[r²SCAN+rVV10] Au2Sn2Sb [Cc]: states at the Fermi level per eV per atom of its element (Au 5d) = 0.099, states at the Fermi level per eV per atom of its element (Sn 5s) = 0.077, states at the Fermi level per eV per atom of its element (Sn 5p) = 0.45, states at the Fermi level per eV per atom of its element (Sb 5s) = 0.058, states at the Fermi level per eV per atom of its element (Sb 5p) = 0.46
[r²SCAN] Re₃S₄Br [P2₁/c], (011) face, terminated by Br over S, from the bulk band edges: surface ionization energy = 6.65 eV
[HSE06+SOC] ScAgSe₂ [P3̄m1], electrons as charge carriers: Seebeck coefficient at 900 K (doping 1e+18 per cm³) = -718 μV/K, Seebeck coefficient at 900 K (doping 1e+19 per cm³) = -521 μV/K, Seebeck coefficient at 900 K (doping 1e+20 per cm³) = -326 μV/K, Seebeck coefficient at 900 K (doping 1e+21 per cm³) = -151 μV/K
[r²SCAN+rVV10] SnAg₂RaS₄ [I222]: mean Bader charge (Ag) = 0.37 e, mean Bader charge (Ra) = 1.57 e, mean Bader charge (Sn) = 1.59 e, mean Bader charge (S) = -0.97 e